compound, symmetry, system, theory, result
tantalum niobium carbide (TaNbC), P3m1, -, PET-OMAD-S (machine-learned potential), minimum optical phonon frequency ω_min at the Γ point (imaginary modes negative) 138.8 cm^-1
sodium chloride (NaCl), -, biaxially strained by +1.5% in the (001) plane, SevenNet-0+D3(BJ) (machine-learned potential), minimum optical phonon frequency ω_min at the Γ point (imaginary modes negative) 152.6 cm^-1
magnesium zinc oxide (MgZnO2), P3m1, +3% uniaxial strain parallel to [0001], DFT-PBEsol, "minimum optical phonon frequency ω_min at the Γ point (imaginary modes negative) 126.8 cm^-1; isotropic average of the lattice thermal conductivity tensor at 300 K 41.73 W/m-K; lattice thermal conductivity κ⊥ (normal to c) at 300 K 46.96 W/m-K; lattice thermal conductivity parallel to c (300 K) 31.27 W/m-K; κl,avg (300 K, no isotope scattering) 45.25 W/m-K"